Calculated properties

Ta$_{0.7}$Lu$_{0.3}$O$_{2.2}$ on top of 4H-SiC was studied in r²SCAN with hybrid band edges (remark: a learned potential made the glass), where its hole barrier equals 2.273 eV.

Within PBEsol, FeSbO4 [Cmmm] (remark: doubtful: it relaxed to a cell whose proportions differ from the given one's by over 8%) is found to have a magnetic moment of 0.7 μB/atom.